Simulation summary

When SrB2PtO6 [R-3] (under biaxial strain of -3.6% in the (0001) plane, other dimensions fixed) is calculated with DFT-HSE06 (remark: doubtful: two programs disagree under PBEsol), the energy relative to the unstrained cell is 37.61 meV/atom.

When the AgPbSeF(101) surface [P4/nmm] (11.2 Å thick layer) is calculated with optB88-vdW, the surface ionization energy is 5.20 eV.

When RbPb2BiO4 (rubidium lead bismuth oxide) [C2] is calculated with DFT-r2SCAN, the calculated least direct gap with spin-orbit coupling is 2.31 eV.

We ran DFT-r2SCAN on Sr3Ge4Si2 [C2/m] and found that its nearest neighbours (Ge–Si) is 2.43 Å and its nearest neighbours (Sr–Si) is 3.30 Å.

When the complex formed by Al-site C and O-site Cl in alpha-aluminium oxide [R-3c] is calculated with DFT-r2SCAN (remark: a lower state of C_Al–Cl_O(+3) may be missing; C_Al–Cl_O can rearrange into a lower defect), the transition level above valence band (+3/+2) is -0.01 eV.

When CoAlO3 [R-3] is calculated with r2SCAN+U, the density is 5.21 g/cm³ and the energy above competing phases is 48 meV/atom.

When the (101) surface of Ta3Mo3N4 [P4mm] (ending in 2 Ta over 2 N) is calculated with DFT-r2SCAN, the work function is 4.53 eV.

When YZn3InO6 (yttrium zinc indium oxide) [R3m] is calculated with DFT-r2SCAN, the mean electron mass is 0.23 m_e.

When Ca4GaSnN2 [Amm2] is calculated with DFT-r2SCAN, the states at the Fermi level per eV per atom of its element (Ca 3d) is 0.080, the states at the Fermi level per eV per atom of its element (Ga 4s) is 0.064, the states at the Fermi level per eV per atom of its element (Ga 4p) is 0.37, the states at the Fermi level per eV per atom of its element (Sn 5s) is 0.027, the states at the Fermi level per eV per atom of its element (Sn 5p) is 0.51 and the states at the Fermi level per eV per atom of its element (N 2p) is 0.12.

We ran r2SCAN+rVV10 on coesite (silicon dioxide) [C2/c] and found that its lattice thermal conductivity along a at 300 K by the Boltzmann equation in r2SCAN is 8.42 W/(m K), its lattice thermal conductivity along b at 300 K by the Boltzmann equation in r2SCAN is 6.61 W/(m K), its lattice thermal conductivity along c at 300 K by the Boltzmann equation in r2SCAN is 8.50 W/(m K), its free path beyond which half of the heat is carried at 300 K by the Boltzmann equation in r2SCAN is 31.8 nm, its mean lattice thermal conductivity with one isotope of each element at 300 K by the Boltzmann equation in r2SCAN is 8.30 W/(m K) and its share of the heat-carrying phonons' scattering that is by four-phonon collisions at 300 K by the Boltzmann equation in r2SCAN is 16.7 %. As measured, SiO2 (phase not stated) has a thermal conductivity of 10.7 W/(m K) (single crystal, along c, 323 K). As measured, SiO2 (α-quartz, P3121) has a thermal conductivity of 6.23 W/(m K) (single crystal, in the basal plane, 323 K).

When tetragonal NbAs(001) on cubic Ir(100) is calculated with r2SCAN+rVV10, the shortest distance across is 2.45 Å.

When PbCdSn2Se4 (lead cadmium tin selenide) [P-1] is calculated with DFT-HSE06, the calculated band gap is 0.00 eV.